DFT results

[HSE06 hybrid DFT] LiEu2RhN2 in Pmmm: calculated E_gap = 0.00 eV
[r2SCAN meta-GGA] RhIr₂ in P4/mmm: calculated E_gap = 0.00 eV
[HSE06 hybrid DFT] MgNi₂As₂ in C2/m: calculated E_gap = 0.00 eV
[TPSS] Y₂SiAlC in P4/mmm, on the lattice of Y2GaAlC: calculated E_gap = 0.00 eV